First-principles data

According to r²SCAN+rVV10, the (113) surface plane of SnTe3 (space group P4/mmm) has a surface energy of 0.36 J/m2.

At the HSE level, the (11-20) surface of BaNiGe2 (space group R-3m) (14.2 Å film) (remark: doubtful: it includes the strain energy of another functional's geometry) shows a surface energy of 0.73 J/m2.

At the r²SCAN level, the (010) surface plane of O4PbZr (space group P2/c) shows a surface energy of 1.00 J/m2.

At the r²SCAN level, the (10-10) surface plane of MgZn2-type Ru2Sm (Sm2Ru-terminated, with 2 Ru beneath) shows a surface energy of 1.76 J/m2.

At the r²SCAN level, the (170) surface plane of AgIn2Y (space group Cmcm) shows a surface energy of 0.88 J/m2.

According to MACE-MPA-0 (machine-learned potential), the (010) surface plane of MnPdTe4 (space group C2/m) (8.0 Å film) has a surface energy of 0.51 J/m2.

At the r²SCAN level, the (001) surface plane of Li2Pd2Zn (space group I4/mmm) shows a surface energy of 0.31 J/m2.

At the GGA-PBEsol level, the (321) surface of La2CuIn (space group Fm-3m) shows a surface energy of 0.87 J/m2.